Computed values

r2SCAN+rVV10 shifted to the HSE06 gap predicts that triclinic C$_{8}$H$_{9}$NO (P$\bar{1}$) has a threshold energy for direct absorption of 1 per micrometer of 4.43 eV, a computed absorption onset relative to the band gap of 0.04 eV, a threshold energy for direct absorption of 10 per micrometer of 4.48 eV, a 589 nm absorption coefficient due to k-conserving transitions of 0.00 per μm and an ideal solar conversion efficiency of a 0.5 micron thick PV cell without phonon-assisted absorption of 0.0 %.

r2SCAN+rVV10 shifted to the HSE06 gap predicts that monoclinic C$_{14}$H$_{13}$N$_{3}$O$_{3}$S (P2$_{1}$) has a threshold energy for direct absorption of 1 per micrometer of 4.62 eV, a computed absorption onset relative to the band gap of 0.19 eV, a threshold energy for direct absorption of 10 per micrometer of 4.66 eV, a 589 nm absorption coefficient due to k-conserving transitions of 0.00 per μm and an ideal solar conversion efficiency of a 0.5 micron thick PV cell without phonon-assisted absorption of 0.0 %.

r2SCAN shifted to the HSE06 gap + SOC predicts that orthorhombic CaSbO$_{2}$At (Cmcm) has a threshold energy for direct absorption of 1 per micrometer of 2.92 eV, a computed absorption onset relative to the band gap of 0.26 eV, a threshold energy for direct absorption of 10 per micrometer of 3.44 eV, a 589 nm absorption coefficient due to k-conserving transitions of 0.00 per μm and an ideal solar conversion efficiency of a 0.5 micron thick PV cell without phonon-assisted absorption of 5.0 %.

r2SCAN+U+rVV10 shifted to the HSE06 gap predicts that monoclinic MnSrTlCl$_{5}$ (C2/c) has a threshold energy for direct absorption of 1 per micrometer of 5.42 eV, a computed absorption onset relative to the band gap of 0.03 eV, a threshold energy for direct absorption of 10 per micrometer of 5.80 eV, a 589 nm absorption coefficient due to k-conserving transitions of 0.00 per μm and an ideal solar conversion efficiency of a 0.5 micron thick PV cell without phonon-assisted absorption of 0.0 %.

r2SCAN+rVV10 shifted to the HSE06 gap predicts that MgGeS3 (C2/m) has a threshold energy for direct absorption of 1 per micrometer of 3.01 eV, a computed absorption onset relative to the band gap of 0.30 eV, a threshold energy for direct absorption of 10 per micrometer of 3.91 eV, a 589 nm absorption coefficient due to k-conserving transitions of 0.00 per μm and an ideal solar conversion efficiency of a 0.5 micron thick PV cell without phonon-assisted absorption of 4.3 %.

r2SCAN shifted to the HSE06 gap + SOC gives rhombohedral ZrU$_{3}$Rb$_{2}$O$_{12}$ (R$\bar{3}$m) a threshold energy for direct absorption of 1 per micrometer of 3.55 eV, a computed absorption onset relative to the band gap of 0.26 eV, a threshold energy for direct absorption of 10 per micrometer of 4.33 eV, a 589 nm absorption coefficient due to k-conserving transitions of 0.00 per μm and an ideal solar conversion efficiency of a 0.5 micron thick PV cell without phonon-assisted absorption of 1.1 %.

r2SCAN+rVV10 shifted to the HSE06 gap gives triclinic MgSO$_{4}$·5H$_{2}$O (P$\bar{1}$) a threshold energy for direct absorption of 1 per micrometer of 8.06 eV, a computed absorption onset relative to the band gap of 0.64 eV, a threshold energy for direct absorption of 10 per micrometer of 9.42 eV, a 589 nm absorption coefficient due to k-conserving transitions of 0.00 per μm and an ideal solar conversion efficiency of a 0.5 micron thick PV cell without phonon-assisted absorption of 0.0 %.

r2SCAN+rVV10 shifted to the HSE06 gap gives monoclinic C$_{13}$H$_{17}$N$_{3}$O (Cc) a threshold energy for direct absorption of 1 per micrometer of 5.99 eV, a computed absorption onset relative to the band gap of 0.22 eV, a threshold energy for direct absorption of 10 per micrometer of 6.10 eV, a 589 nm absorption coefficient due to k-conserving transitions of 0.00 per μm and an ideal solar conversion efficiency of a 0.5 micron thick PV cell without phonon-assisted absorption of 0.0 %.

r2SCAN shifted to the HSE06 gap gives double perovskite WMgCa$_{2}$O$_{6}$ a threshold energy for direct absorption of 1 per micrometer of 5.00 eV, a computed absorption onset relative to the band gap of 0.13 eV, a threshold energy for direct absorption of 10 per micrometer of 5.16 eV, a 589 nm absorption coefficient due to k-conserving transitions of 0.00 per μm and an ideal solar conversion efficiency of a 0.5 micron thick PV cell without phonon-assisted absorption of 0.0 %.

r2SCAN+U shifted to the HSE06 gap gives LiFePO4 (Pnma) a threshold energy for direct absorption of 1 per micrometer of 4.29 eV, a computed absorption onset relative to the band gap of 0.15 eV, a threshold energy for direct absorption of 10 per micrometer of 6.25 eV, a 589 nm absorption coefficient due to k-conserving transitions of 0.00 per μm and an ideal solar conversion efficiency of a 0.5 micron thick PV cell without phonon-assisted absorption of 0.0 %.

r2SCAN shifted to the HSE06 gap predicts that monoclinic V$_{2}$TiBaO$_{8}$ (C2/m) has a threshold energy for direct absorption of 1 per micrometer of 4.05 eV, a computed absorption onset relative to the band gap of 0.19 eV, a threshold energy for direct absorption of 10 per micrometer of 4.52 eV, a 589 nm absorption coefficient due to k-conserving transitions of 0.00 per μm and an ideal solar conversion efficiency of a 0.5 micron thick PV cell without phonon-assisted absorption of 0.0 %.

r2SCAN+U shifted to the HSE06 gap predicts that rhombohedral Mo$_{3}$NaFr$_{2}$F$_{12}$ (R$\bar{3}$m) has a threshold energy for direct absorption of 1 per micrometer of 4.77 eV, a computed absorption onset relative to the band gap of 1.28 eV, a threshold energy for direct absorption of 10 per micrometer of 7.65 eV, a 589 nm absorption coefficient due to k-conserving transitions of 0.00 per μm and an ideal solar conversion efficiency of a 0.5 micron thick PV cell without phonon-assisted absorption of 0.0 %.

r2SCAN shifted to the HSE06 gap predicts that monoclinic ZrO$_{5}$Se (C2/c) has a threshold energy for direct absorption of 1 per micrometer of 5.12 eV, a computed absorption onset relative to the band gap of 0.62 eV, a threshold energy for direct absorption of 10 per micrometer of 5.79 eV, a 589 nm absorption coefficient due to k-conserving transitions of 0.00 per μm and an ideal solar conversion efficiency of a 0.5 micron thick PV cell without phonon-assisted absorption of 0.0 %.

r2SCAN shifted to the HSE06 gap predicts that K2Li3F5 (Amm2) has a threshold energy for direct absorption of 1 per micrometer of 8.71 eV, a computed absorption onset relative to the band gap of 0.09 eV, a threshold energy for direct absorption of 10 per micrometer of 9.36 eV, a 589 nm absorption coefficient due to k-conserving transitions of 0.00 per μm and an ideal solar conversion efficiency of a 0.5 micron thick PV cell without phonon-assisted absorption of 0.0 %.

r2SCAN+rVV10 shifted to the HSE06 gap predicts that rhombohedral CdClF (R$\bar{3}$m) has a threshold energy for direct absorption of 1 per micrometer of 4.63 eV, a computed absorption onset relative to the band gap of 0.06 eV, a threshold energy for direct absorption of 10 per micrometer of 5.99 eV, a 589 nm absorption coefficient due to k-conserving transitions of 0.00 per μm and an ideal solar conversion efficiency of a 0.5 micron thick PV cell without phonon-assisted absorption of 0.0 %.

r2SCAN shifted to the HSE06 gap gives trigonal PtNaIO$_{6}$ (P$\bar{3}$1c) a threshold energy for direct absorption of 1 per micrometer of 4.04 eV, a computed absorption onset relative to the band gap of 0.18 eV, a threshold energy for direct absorption of 10 per micrometer of 4.33 eV, a 589 nm absorption coefficient due to k-conserving transitions of 0.00 per μm and an ideal solar conversion efficiency of a 0.5 micron thick PV cell without phonon-assisted absorption of 0.0 %.

r2SCAN+U shifted to the HSE06 gap predicts that triclinic BaCo$_{2}$As$_{2}$O$_{8}$ (P$\bar{1}$) has a threshold energy for direct absorption of 1 per micrometer of 4.54 eV, a computed absorption onset relative to the band gap of 0.42 eV, a threshold energy for direct absorption of 10 per micrometer of 5.53 eV, a 589 nm absorption coefficient due to k-conserving transitions of 0.00 per μm and an ideal solar conversion efficiency of a 0.5 micron thick PV cell without phonon-assisted absorption of 0.0 %.

r2SCAN shifted to the HSE06 gap predicts that rhombohedral Sc$_{3}$KCs$_{2}$F$_{12}$ (R$\bar{3}$m) has a threshold energy for direct absorption of 1 per micrometer of 8.98 eV, a computed absorption onset relative to the band gap of 0.14 eV, a threshold energy for direct absorption of 10 per micrometer of 9.27 eV, a 589 nm absorption coefficient due to k-conserving transitions of 0.00 per μm and an ideal solar conversion efficiency of a 0.5 micron thick PV cell without phonon-assisted absorption of 0.0 %.

r2SCAN shifted to the HSE06 gap predicts that LiPdAlF6 (P-31c) has a threshold energy for direct absorption of 1 per micrometer of 4.52 eV, a computed absorption onset relative to the band gap of 0.01 eV, a threshold energy for direct absorption of 10 per micrometer of 4.52 eV, a 589 nm absorption coefficient due to k-conserving transitions of 0.00 per μm and an ideal solar conversion efficiency of a 0.5 micron thick PV cell without phonon-assisted absorption of 0.0 %.